Calculated properties

crystal & symmetry & functional & ε∞ & index of refraction (n) & linear birefringence & electronic zero-frequency reflectivity R(0) & electronic contribution to the polarizability [Å³ per formula unit] \\
\hline
Na2AgSb & Cmcm, no. 63 & HSE06 & 9.93 & 3.15 & 0.784 & 0.268 & 18.4 \\